Calculated properties

With r²SCAN+U, we obtain for RbCu2SnF8 in #2 a plasma energy of 0.33 eV, a root-mean-square Fermi velocity of 0.59 ×10⁵ m/s, a resistivity–mean free path product (ρλ) of 295 ×10⁻¹⁶ Ω m², an ωp,min of 0.15 eV, a Drude plasma energy (maximum over directions) of 0.49 eV and a resistivity–mean free path product along the best axis of 147 ×10⁻¹⁶ Ω m². With r2SCAN meta-GGA, we obtain for LiPd2AgH2 in #65 a plasma energy of 5.77 eV, a root-mean-square Fermi velocity of 9.73 ×10⁵ m/s, a resistivity–mean free path product (ρλ) of 14.8 ×10⁻¹⁶ Ω m², an ωp,min of 5.26 eV, a Drude plasma energy (maximum over directions) of 6.18 eV and a resistivity–mean free path product along the best axis of 13.0 ×10⁻¹⁶ Ω m². Calculations on Ti6NbPt5 in #10 with r2SCAN meta-GGA yield a plasma energy of 2.97 eV, a root-mean-square Fermi velocity of 2.94 ×10⁵ m/s, a resistivity–mean free path product (ρλ) of 17.8 ×10⁻¹⁶ Ω m², an ωp,min of 2.04 eV, a Drude plasma energy (maximum over directions) of 3.50 eV and a resistivity–mean free path product along the best axis of 14.3 ×10⁻¹⁶ Ω m². Calculations on BaSrPt8B2 in P6/mmm with r2SCAN meta-GGA yield a plasma energy of 3.78 eV, a root-mean-square Fermi velocity of 4.69 ×10⁵ m/s, a resistivity–mean free path product (ρλ) of 17.6 ×10⁻¹⁶ Ω m², an ωp,min of 3.15 eV, a Drude plasma energy (maximum over directions) of 4.82 eV and a resistivity–mean free path product along the best axis of 11.6 ×10⁻¹⁶ Ω m². With r2SCAN meta-GGA, we obtain for YNiSb in #186 a plasma energy of 1.28 eV, a root-mean-square Fermi velocity of 3.52 ×10⁵ m/s, a resistivity–mean free path product (ρλ) of 131 ×10⁻¹⁶ Ω m², an ωp,min of 1.02 eV, a Drude plasma energy (maximum over directions) of 1.40 eV and a resistivity–mean free path product along the best axis of 128 ×10⁻¹⁶ Ω m². Calculations on Sr2Rh3PdBi4 in #115 with r²SCAN+rVV10 yield a plasma energy of 4.00 eV, a root-mean-square Fermi velocity of 5.00 ×10⁵ m/s, a resistivity–mean free path product (ρλ) of 16.1 ×10⁻¹⁶ Ω m², an ωp,min of 2.57 eV, a Drude plasma energy (maximum over directions) of 4.55 eV and a resistivity–mean free path product along the best axis of 12.5 ×10⁻¹⁶ Ω m². Calculations on Mg2Au3Bi in P4/mmm with r2SCAN meta-GGA yield a plasma energy of 6.91 eV, a root-mean-square Fermi velocity of 10.1 ×10⁵ m/s, a resistivity–mean free path product (ρλ) of 10.8 ×10⁻¹⁶ Ω m², an ωp,min of 6.38 eV, a Drude plasma energy (maximum over directions) of 7.16 eV and a resistivity–mean free path product along the best axis of 10.2 ×10⁻¹⁶ Ω m². Calculations on Mg2HfZr4 in #65 with r2SCAN meta-GGA yield a plasma energy of 3.43 eV, a root-mean-square Fermi velocity of 3.19 ×10⁵ m/s, a resistivity–mean free path product (ρλ) of 15.7 ×10⁻¹⁶ Ω m², an ωp,min of 2.28 eV, a Drude plasma energy (maximum over directions) of 4.00 eV and a resistivity–mean free path product along the best axis of 11.7 ×10⁻¹⁶ Ω m².